Simulation summary

1T-HfSe$_{2}$ [P$\bar{3}$m1] (-1.5% axial strain in the [11$\bar{2}$0] direction) was studied in r2SCAN+D3(BJ), where its lowest optical phonon at the zone centre (negative if imaginary) equals 105.8 cm⁻¹, its mean lattice thermal conductivity at 300 K equals 8.899 W/(m K), its lattice thermal conductivity across the c axis at 300 K equals 12.27 W/(m K), its lattice thermal conductivity along the c axis at 300 K equals 2.165 W/(m K) and its mean lattice thermal conductivity at 300 K with a single isotope of each element equals 8.999 W/(m K).

Within r²SCAN, ordered NaSn$_{0.5}$Ge$_{0.5}$Cl$_{3}$ [R3] (-1.5% axial strain in the [1$\bar{1}$00] direction) is found to have a lowest optical phonon at the zone centre (negative if imaginary) of 41.40 cm⁻¹, a mean electronic relative permittivity of 2.832 and a long-wavelength refractive index (mean over directions) of 1.683.

Within GGA-PBEsol, ordered CdSe$_{0.5}$Te$_{0.5}$ [I$\bar{4}$2d] (pressurized to 2 GPa) is found to have a lowest optical phonon at the zone centre (negative if imaginary) of 30.57 cm⁻¹.

Within HSE, TaWMo$_{2}$ [Cmmm] is found to have a lowest optical phonon at the zone centre (negative if imaginary) of 89.77 cm⁻¹.

Within GGA-PBEsol, Ti$_{2}$VAu [Ama2] is found to have a lowest optical phonon at the zone centre (negative if imaginary) of 101.0 cm⁻¹.

Within GGA-PBEsol, TlSbF$_{6}$ [R$\bar{3}$] is found to have a lowest optical phonon at the zone centre (negative if imaginary) of 34.92 cm⁻¹.

K4H3F [I4/mmm] was studied in GGA-PBEsol, where its lowest optical phonon at the zone centre (negative if imaginary) equals 88.85 cm⁻¹.

CaAg$_{2}$In [Fm$\bar{3}$m] (pressurized to 4.5 GPa) was studied in GGA-PBEsol, where its lowest optical phonon at the zone centre (negative if imaginary) equals 84.56 cm⁻¹.

Within GGA-PBEsol, Ba3MoO6 [C2/m] (+1.5% biaxial strain in the (001) plane) is found to have a lowest optical phonon at the zone centre (negative if imaginary) of 39.91 cm⁻¹, a mean electronic relative permittivity of 4.929 and a long-wavelength refractive index (mean over directions) of 2.220.

Within GGA-PBEsol, Pb$_{3}$CdSe$_{4}$ [C2/m] (-1.5% biaxial strain parallel to (010)) is found to have a lowest optical phonon at the zone centre (negative if imaginary) of 47.95 cm⁻¹.

InSiTe$_{3}$ [P$\bar{3}$1m] (-2.4% axial strain in the [1$\bar{1}$00] direction) was studied in MACE-MPA-0+D3(BJ) (machine-learned potential), where its lowest optical phonon at the zone centre (negative if imaginary) equals 33.00 cm⁻¹.

Cu$_{3}$Ir [I4/mmm] was studied in PET-MAD-S 1.6 (machine-learned potential), where its lowest optical phonon at the zone centre (negative if imaginary) equals 140.0 cm⁻¹.